According to r²SCAN+rVV10, Mg6NPBi2 (space group Fm-3m) has a volume of 19.8 Å³ per atom.